Calculated properties

crystal & space group & theory & result \\
\hline
CdSb & Pbca, #61 & PET-OMAD-S+D3(BJ) (machine-learned potential) & unit cell volume (Z = 8) 431.6 Å³ \\
K2B2S7 & C2/c, #15 & r2SCAN+rVV10 & conventional cell volume 972.4 Å³; number of formula units Z 4 \\
Li2NbTaO6 & R3 & MACE-MPA-0+D3(BJ) (machine-learned potential) & cell volume (hexagonal axes) 337.1 Å³; number of atoms in the cell 30 \\
Sr2ZnAs2 & Ibam & r2SCAN+rVV10 & conventional cell volume (Z = 4) 531.2 Å³; volume per atom 26.56 Å³ \\
CsInSe & Cmcm, #63 & r²SCAN & cell volume V (12 atoms) 440.7 Å³; volume per atom 36.72 Å³ \\
TaNbCN & Pmm2, #25 & GGA-PBE & unit cell volume (8 atoms) 89.94 Å³ \\
InGa6P7 & I-4m2 & GGA-PBEsol & cell volume (Z = 2) 582.8 Å³; volume per atom 20.82 Å³ \\
D022 Pd3In & - & optB88-vdW & unit-cell volume (Z = 2) 132.6 Å³ \\
CoRuAu2 & I-4m2, #119 & HSE12s & cell volume V (8 atoms) 126.1 Å³ \\
Pb2Cd3SeTe4 & I4mm & MACE-MPA-0 (machine-learned potential) & volume of the conventional unit cell 619.4 Å³; number of atoms in the cell 20 \\
PtPdNi2Si4 & Pm, #6 & GGA-PBEsol & unit cell volume 106.0 Å³; number of atoms in the cell 8; volume per atom 13.25 Å³ \\
stishovite (SiO2) & P42/mnm & GGA-PBE & unit cell volume (6 atoms) 48.10 Å³; volume per atom 8.017 Å³ \\